{"formula": "PdTi6N4", "sg": "Cmcm", "xc": "r2SCAN", "cell volume per atom [Å³ per atom]": 11.4}
{"formula": "NbOIBr2", "sg": "C2", "xc": "r2SCAN+D3(BJ)", "cell volume per atom [Å³ per atom]": 28.3}
{"formula": "ZrNb2Mo", "sg": "P4/mmm", "xc": "r2SCAN", "cell volume per atom [Å³ per atom]": 18.5}
{"formula": "GaB2NSb2", "sg": "P3m1", "xc": "PET-OMAD-S (machine-learned potential)", "cell volume per atom [Å³ per atom]": 15.9}
{"formula": "TaMoRu3Co3", "sg": "P-4m2", "xc": "PET-OMat-S (machine-learned potential)", "cell volume per atom [Å³ per atom]": 13.2}
{"formula": "BaY2Ag3", "sg": "P4/mmm", "xc": "mBEEF", "cell volume per atom [Å³ per atom]": 27.0}
{"formula": "Ti5MoCo4", "sg": "P4/mmm", "case": "+0.75% biaxial strain in the (110) plane", "xc": "r2SCAN+rVV10", "cell volume per atom [Å³ per atom]": 13.4}
{"formula": "K2MgO2", "sg": "Ibam", "xc": "r2SCAN", "cell volume per atom [Å³ per atom]": 16.8}
{"formula": "CdPbP8", "sg": "P4/nmm", "xc": "r2SCAN", "cell volume per atom [Å³ per atom]": 23.5}
{"formula": "LaSc2S3", "sg": "P-3m1", "xc": "LDA", "cell volume per atom [Å³ per atom]": 18.9}
{"formula": "L12 PtPd3", "sg": "Pm-3m", "xc": "PBEsol", "cell volume per atom [Å³ per atom]": 14.6}
{"formula": "Na2Cd2ZrO5", "sg": "P-1", "xc": "HSE06", "cell volume per atom [Å³ per atom]": 12.8}